Computed values

Task: estimate the PET-OMat-S (machine-learned potential) result for orthorhombic HfCo6Ga5 (Cmmm).
Answer: volume of the conventional unit cell (24 atoms) 301.6 Å³

Task: estimate the MACE-MPA-0 (machine-learned potential) result for hexagonal IrZn2Ge (P63/mmc).
Answer: volume of the conventional unit cell (8 atoms) 126.4 Å³